First-principles data

Compound; Space group; Theory; Adsorption energy of H by RPBE [eV]
(110)-oriented Mo5Ge3 surface; No. 140; RPBE; -0.48